Simulation summary

orthorhombic AsCuSe in Pnma, #62 by DFT (r2SCAN) → plasma frequency 1.01 eV, rms Fermi velocity 3.09 ×10⁵ m/s, resistivity times mean free path 161 ×10⁻¹⁶ Ω m², lowest plasma frequency 0.63 eV, highest plasma frequency 1.39 eV, resistivity times mean free path along best axis 93.3 ×10⁻¹⁶ Ω m²